W2S3Se [P3m1] / MACE-MPA-0+D3(BJ) (machine-learned potential) / unit cell volume 110.9 Å³ / number of formula units Z 1 / volume per atom 18.48 Å³
Ag1 Li1 Te1 [F-43m, No. 216] / LDA / unit cell volume (12 atoms) 254.5 Å³
Cu1 Se3 Sr1 Y1 [P21/m, No. 11] / PBEsol / unit cell volume (Z = 2) 293.3 Å³
B5 C1 K1 [P4/nmm, No. 129] / PBE / unit cell volume (14 atoms) 141.4 Å³ / volume per atom 10.10 Å³
Mn1 Ni3 O4 [Pmmm, No. 47] / r2SCAN+U / unit cell volume (8 atoms) 76.64 Å³
Bi4 Sc7 Zr1 [I-42m, No. 121] / PET-OMat-S (machine-learned potential) / unit cell volume (Z = 2) 597.7 Å³
Ni1 Se1 Te1 [P213, No. 198] / r2SCAN / unit cell volume 233.3 Å³ / number of formula units Z 4
KPb2Cl5 [P21/c] / revPBE / unit cell volume (32 atoms) 1161 Å³
BaY2Si2O7F2 [P-1] / r2SCAN / unit cell volume (Z = 2) 374.4 Å³
CrNb2Se4 [C2/m] / r2SCAN+rVV10 / unit cell volume (14 atoms) 274.4 Å³ / volume per atom 19.60 Å³
lithium niobate-type ZnGeO3 / r2SCAN+D3(BJ) / unit cell volume (hexagonal axes) 284.7 Å³ / number of atoms in the cell 30 / volume per atom 9.489 Å³
As2 Ga3 P1 [I4/mmm, No. 139] / MACE-MPA-0 (machine-learned potential) / unit cell volume 218.2 Å³ / number of formula units Z 2
Ge [I4/mmm, No. 139] / GFN1-xTB (tight binding) / unit cell volume 204.1 Å³ / number of atoms in the cell 8
Ba2 O6 Ru1 Sr1 [I4/m, No. 87] / HSE06 (remark: not the ground state) / unit cell volume 307.7 Å³ / number of formula units Z 2
Ag1 Ti3 [Pm-3m, No. 221] / MACE-MPA-0 (machine-learned potential) / unit cell volume (Z = 1) 68.46 Å³
CaSe [R-3m] / r2SCAN+D3(BJ) / unit cell volume (hexagonal axes) 448.5 Å³ / number of formula units Z 6
Mo1 O2 Sn1 [C2/m, No. 12] / r2SCAN+rVV10 / unit cell volume 115.5 Å³ / number of formula units Z 2
Cs3 I5 K1 Rb1 [R3m, No. 160] / r2SCAN+rVV10 / unit cell volume (hexagonal axes) 1326 Å³ / number of formula units Z 3
B1 Lu1 Ni4 Sn1 [F-43m, No. 216] / r2SCAN / unit cell volume 402.1 Å³ / number of atoms in the cell 28 / volume per atom 14.36 Å³
Cd2SSe [P-4m2] / PBE / unit cell volume 111.6 Å³ / number of atoms in the cell 4
Au2 O6 Ru1 [P42/nnm, No. 134] / r2SCAN / unit cell volume 460.8 Å³ / number of formula units Z 4 / volume per atom 12.80 Å³
Pd3Bi2S2 [I213] / PBEsol / unit cell volume (28 atoms) 569.8 Å³
N1 Pb1 Ti2 [R-3m, No. 166] / PET-MAD-S 1.6 (machine-learned potential) / unit cell volume (hexagonal axes, Z = 3) 184.4 Å³
Ba1 Ge1 Li2 S2 Se2 [Fmm2, No. 42] / HSE06 / unit cell volume 771.7 Å³ / number of formula units Z 4
β-V2O5 [P21/m] / rVV10 / unit cell volume 163.1 Å³ / number of formula units Z 2
Ba1 Rh3 Zn2 [P6/mmm, No. 191] / PET-OMat-S (machine-learned potential) / unit cell volume 112.0 Å³ / number of atoms in the cell 6 / volume per atom 18.67 Å³
AgBiS2 [R-3m] / PBEsol / unit cell volume (hexagonal axes, 12 atoms) 254.9 Å³
KLa2NbO6 [C2/m] / HSE06 / unit cell volume 630.0 Å³ / number of formula units Z 4 / volume per atom 15.75 Å³
Al1 In3 N1 Sb3 [R3m, No. 160] / r2SCAN / unit cell volume (hexagonal axes, Z = 3) 660.7 Å³
Cd1 Cu2 S2 Se1 Si1 Te1 [P1, No. 1] / r2SCAN / unit cell volume (8 atoms) 175.5 Å³
Ba6 Ge1 O10 Si1 [I-42m, No. 121] / MACE-MPA-0 (machine-learned potential) / unit cell volume 642.9 Å³ / number of atoms in the cell 36
Cs6GaAs3 [P21/m] / r2SCAN+rVV10 / unit cell volume (20 atoms) 747.0 Å³